Computed values

Crystal	Symmetry	Method	Result
BaTiTe₃	C222₁	r2SCAN+rVV10	field gradient Vzz (Ba) 2.64 ×10²¹ V/m²; field gradient's asymmetry (Ba) 0.41; quadrupole coupling size (Ba) 15.1 MHz; highest NQR line (Ba) 7.74 MHz; field gradient Vzz (Ti) -2.71 ×10²¹ V/m²; field gradient's asymmetry (Ti) 0.09
CsK₂GaSb₂	Ibam	r2SCAN+rVV10	field gradient Vzz (Sb) -22.9 ×10²¹ V/m²; field gradient's asymmetry (Sb) 0.64; quadrupole coupling size (Sb) 300 MHz; highest NQR line (Sb) 84.3 MHz